1. NbNi8 in I4/mmm: r2SCAN unit-cell volume (Z = 2) 201.1 Å³, volume per atom 11.17 Å³
2. Ga$_3$As$_2$Sb in P6$_3$mc: PBEsol unit-cell volume (12 atoms) 295.1 Å³
3. Hf$_2$N$_2$S in P6$_3$/mmc: PBEsol unit-cell volume 138.4 Å³, number of formula units Z 2
4. TiTaMo2 in P4/mmm: PET-OMAD-S (machine-learned potential) unit-cell volume 63.34 Å³, number of formula units Z 1
5. TiNb$_2$Mo$_4$Ag in C2/m: PBEsol unit-cell volume (Z = 2) 255.8 Å³
6. antiperovskite Ca3SnO in Pm-3m: LDA unit-cell volume (Z = 1) 104.7 Å³, volume per atom 20.93 Å³
7. Li$_4$Fe$_5$Sb$_3$O$_{16}$ in P1: PBE+U unit-cell volume (28 atoms) 319.5 Å³
8. LiBe$_3$B$_4$N in P$\bar{6}$m2: r2SCAN unit-cell volume (9 atoms) 69.66 Å³
9. Ba4Mo2S5O3 in C2/m: PBEsol unit-cell volume (28 atoms) 567.9 Å³
10. WMoS$_4$ in P$\bar{6}$m2: PBE+D3(BJ) unit-cell volume 104.0 Å³, number of formula units Z 1
11. Cu$_{16}$In$_7$ZrO$_{32}$ in C2: r²SCAN+U unit-cell volume 1154 Å³, number of formula units Z 2, volume per atom 10.30 Å³
12. La2MgSi2Te2 in R3m: r2SCAN unit-cell volume (hexagonal axes, Z = 6) 1113 Å³
13. chalcopyrite MgSnSb$_2$: HSE06 unit-cell volume 554.1 Å³, number of atoms in the cell 16
14. N$_2$S$_6$O$_4$ in P1: r²SCAN+D4 unit-cell volume (Z = 1) 216.1 Å³
15. Li$_8$Ba$_4$Fe$_4$Al$_4$As$_{11}$P in Cmm2: r2SCAN unit-cell volume 1301 Å³, number of atoms in the cell 64
16. CuSe$_3$Br in Pmna: BEEF-vdW unit-cell volume 570.6 Å³, number of atoms in the cell 20, volume per atom 28.53 Å³
17. CsVCl$_6$ in R$\bar{3}$: r2SCAN unit-cell volume (hexagonal axes, 24 atoms) 673.4 Å³
18. BaReH$_9$ (barium rhenium hydride) in P6$_3$/mmc: PET-OMat-S+D3(BJ) (machine-learned potential) unit-cell volume (22 atoms) 220.8 Å³
19. Ni2B in I4/mcm: LDA unit-cell volume 98.87 Å³, number of atoms in the cell 12
20. Cs2IBr in R-3m: HSE06 unit-cell volume (hexagonal axes) 659.6 Å³, number of atoms in the cell 12, volume per atom 54.97 Å³
21. Co$_3$RhNi$_4$Cu$_6$ in Pm: PBEsol unit-cell volume (14 atoms) 154.9 Å³, volume per atom 11.07 Å³
22. Zn2TcO4 in Imma: r²SCANh unit-cell volume 309.7 Å³, number of atoms in the cell 28, volume per atom 11.06 Å³
23. BaTaO$_3$ in Pm$\bar{3}$m: PBE unit-cell volume (5 atoms) 70.42 Å³
24. BaMg$_4$GeSi$_2$ in P4/mmm: LDA unit-cell volume 175.1 Å³, number of formula units Z 1
25. TiTaInC in P$\bar{6}$m2: HSE06 unit-cell volume (8 atoms) 120.1 Å³
26. SrCaAu$_2$P$_2$ in Imm2: LDA unit-cell volume 503.2 Å³, number of formula units Z 4, volume per atom 20.97 Å³
27. Ca$_2$Pt$_3$Zn in R$\bar{3}$m: PET-MAD-S 1.6 (machine-learned potential) unit-cell volume (hexagonal axes, 18 atoms) 333.2 Å³
28. AlIn$_3$N$_2$P$_2$ in Cm: PBE unit-cell volume 612.2 Å³, number of formula units Z 4
29. ZrVN$_2$ in R$\bar{3}$m: LDA unit-cell volume (hexagonal axes, 12 atoms) 119.1 Å³
30. ZrO$_2$ (zirconium(IV) oxide) in Pca2$_1$: HSE06 unit-cell volume (12 atoms) 135.5 Å³
31. L12 ScIr3 in Pm-3m: LDA unit-cell volume (4 atoms) 57.97 Å³
32. RuAgCu$_2$ in I$\bar{4}$m2: PBEsol unit-cell volume (Z = 2) 106.7 Å³, volume per atom 13.33 Å³